Calculated properties

V5C2N3 in I4/mmm by r²SCAN -> unit cell volume (20 atoms) 177.6 Å³
Sn2Be2As3P in C2 by r²SCAN -> unit cell volume (16 atoms) 346.6 Å³
InAlN2 in P1 by r²SCAN+rVV10 -> unit cell volume 609.1 Å³, number of atoms in the cell 48
Zr3HfC4 in I4/mmm by GGA-PBE -> unit cell volume 206.8 Å³, number of formula units Z 2